{"compound": "rhombohedral AlLiO₆Ti₂", "space_group": "R3", "method": "r2SCAN", "unit-cell volume (hexagonal axes) [Å³]": 288.0, "number of atoms in the cell": 30, "volume per atom [Å³]": 9.600}
{"compound": "monoclinic RhSnTe", "space_group": "P2₁/c", "method": "MACE-MPA-0 (machine-learned potential)", "unit-cell volume [Å³]": 275.6, "number of formula units Z": 4}
{"compound": "monoclinic GeSiTa", "space_group": "Cm", "method": "MACE-MPA-0 (machine-learned potential)", "unit-cell volume (Z = 6) [Å³]": 280.4}
{"compound": "ThSnSe3", "space_group": "Pnma", "method": "r2SCAN+rVV10", "unit-cell volume (Z = 4) [Å³]": 562.6}